First-principles data

FeHf2ZrN5 (Cm, no. 8) by r2SCAN → largest atomic moment 3.14 μB, magnetisation 0.01 T, size of the spin polarisation at Fermi level 20 %